Simulation summary

[r2SCAN meta-GGA] omega-titanium, +1.2% uniaxial strain along [1-100]: ⟨ε_⊥⟩ = -0.281 %
[DFT (PBEsol)] CuTmGe in P63mc, -1.2% uniaxial strain along [11-20]: ⟨ε_⊥⟩ = 0.517 %
[r2SCAN meta-GGA] D019 InNi3, -1.6% uniaxial strain along [1-100]: ⟨ε_⊥⟩ = 0.533 %
[r2SCAN meta-GGA] Sr4SnTe5 in I4/mmm, +1.5% uniaxial strain along [001]: ⟨ε_⊥⟩ = -0.158 %
[HSE06 hybrid DFT] ilmenite NiTiO3 in R-3, -0.5% uniaxial strain along [0001] (remark: not the ground state): ⟨ε_⊥⟩ = 0.113 %
[r2SCAN meta-GGA] Pd5SnPb in P4/mmm, -0.5% uniaxial strain along [001]: ⟨ε_⊥⟩ = 0.203 %
[DFT (PBEsol)] alpha-tungsten(VI) oxide in P4/ncc, +1.5% uniaxial strain along [001] (remark: doubtful: the reference from which the result counts may be unsound): ⟨ε_⊥⟩ = -1.502 %
[HSE06 hybrid DFT] Pb2ZrO2Se2 in I4/mmm, +1% uniaxial strain along [110]: ⟨ε_⊥⟩ = -0.231 %
[r2SCAN meta-GGA] W7Nb in P4/mmm, +1.2% uniaxial strain along [110]: ⟨ε_⊥⟩ = -0.308 %
[r2SCAN meta-GGA] GaIn2N3 in P-3m1, -0.75% uniaxial strain along [0001]: ⟨ε_⊥⟩ = 0.152 %
[r2SCAN meta-GGA] InGa2 in I4/mmm, +3% uniaxial strain along [100] (remark: doubtful: the k-mesh, or the interpolation on it, may be too coarse): ⟨ε_⊥⟩ = -1.176 %
[HSE06+D3] Ga6TeSe2S3 in P3m1, +1.5% uniaxial strain along [1-100]: ⟨ε_⊥⟩ = -0.356 %